DFT results

Q: What does r2SCAN+rVV10 give for CsNaAl2Te2S2 (space group No. 2)?
A: The volume of the conventional unit cell is 505.1 Å³, the number of formula units Z is 2 and the volume per atom is 31.57 Å³.

Task: estimate the SevenNet-l3i5+D3(BJ) (machine-learned potential) result for In2GaAlS6 (space group No. 146).
Answer: volume of the conventional unit cell (hexagonal axes) 593.6 Å³, number of formula units Z 3 and volume per atom 19.79 Å³

Q: What does PET-MAD-S 1.6 (machine-learned potential) give for Hf2MoCN2 (space group No. 156)?
A: The volume of the conventional unit cell (6 atoms) is 68.42 Å³.

Q: What does DFT-PBEsol give for CoNi3GeSi3 (space group No. 6)?
A: The volume of the conventional unit cell (8 atoms) is 96.37 Å³.

Q: What does AM05 give for Pt2In3Al (space group Cmmm)?
A: The volume of the conventional unit cell is 494.4 Å³, the number of formula units Z is 4 and the volume per atom is 20.60 Å³.

Task: estimate the rev-vdW-DF2 result for VHfS2Se2 (space group No. 164).
Answer: volume of the conventional unit cell (Z = 1) 126.3 Å³ and volume per atom 21.05 Å³

Task: estimate the DFT-PBEsol result for Co7Al (space group No. 225).
Answer: volume of the conventional unit cell (Z = 4) 343.1 Å³

Q: What does PET-OMAD-S (machine-learned potential) give for CsRb3Ge2Cl6Br2 (space group No. 38)?
A: The volume of the conventional unit cell is 904.3 Å³ and the number of formula units Z is 2.

Q: What does DFT-PBEsol give for SrRh6Sn3As (space group P-6m2)?
A: The volume of the conventional unit cell is 191.7 Å³ and the number of atoms in the cell is 11.

Task: estimate the DFT-r2SCAN result for YCu6Si2 (space group P4/mmm).
Answer: volume of the conventional unit cell (Z = 1) 124.2 Å³

Task: estimate the DFT-r2SCAN result for Ba3Au (space group P4/mmm).
Answer: volume of the conventional unit cell (Z = 1) 189.4 Å³ and volume per atom 47.34 Å³

Q: What does DFT-r2SCAN give for Li2BeF4 (lithium tetrafluoroberyllate) (space group No. 148)?
A: The volume of the conventional unit cell (hexagonal axes) is 1356 Å³, the number of formula units Z is 18 and the volume per atom is 10.76 Å³.